Computed values

monoclinic CuInTeS (Cc) was studied in r²SCAN with spin–orbit coupling (remark: The undoped crystal's own electrons and holes change the coefficient by 10 μV/K or more up to 10¹⁸ per cm³ at 600 K and up to 10¹⁹ at 900 K, and the second set's often at heavier doping and lower temperature too. Those values, of which some even have their sign reversed, hang on the gap, and on giving electrons and holes the same relaxation time. r2SCAN usually makes a gap too narrow. HSE06 gives these bands a gap of 1.00 eV), where its Seebeck coefficient along the maximum-conductivity direction at zero doping and T = 300 K equals -558 μV/K, its Seebeck coefficient along the maximum-conductivity direction at zero doping and T = 600 K equals -272 μV/K, its Seebeck coefficient along the maximum-conductivity direction at zero doping and T = 900 K equals -180 μV/K, its Seebeck coefficient α without doping (second most conductive axis, T = 300 K) equals -551 μV/K, its Seebeck coefficient α without doping (second most conductive axis, T = 600 K) equals -277 μV/K and its Seebeck coefficient α without doping (second most conductive axis, T = 900 K) equals -185 μV/K.